formula & space group & functional & calculated band gap [eV] \\
\hline
Na3MgHgSbO6 & C2, no. 5 & r²SCAN & 1.93 \\